Computed values

Within r2SCAN+U, FeSO3 (space group Pnma) is found to have a Neel temperature of 21 K, a mean-field ordering temperature of 29 K, a Curie–Weiss temperature of -28 K, a magnon bandwidth W of 3.8 meV, a fastest spin-wave speed of 1.7 km s⁻¹ and a slowest magnon speed of 0.97 km s⁻¹.

Cu2ZnGeTeS3 (space group Cm) was studied in r2SCAN, where its magnetic moment per atom equals 0.00 μB per atom.

trigonal Mg9GaO8 (space group P-3m1, trigonal) was studied in r2SCAN, where its energy width ΔE of the transparent range above the lowest plasmon resonance equals 0.53 eV, its width of the spectral range with hyperbolic behavior equals 0.85 eV, its C* value in CIELAB colour space equals 49, its lightness in CIE L*a*b* colour space equals 63, its colour coordinate a* equals 12 and its colour coordinate b* equals 48.

Rb3Mg2MnCl9 (space group P-3m1) was studied in r2SCAN+U+rVV10, where its maximum local spin magnetic moment μ_spin within a sphere equals 4.48 μ_B.